Calculated properties

formula; method; remark; effective metal work function [eV]
crystalline MoScN₂/a-HfO₂ stack, with 2 interfacial O atoms per nm²; r²SCAN; "a learned potential made the glass; this method failed its lab check"; 4.725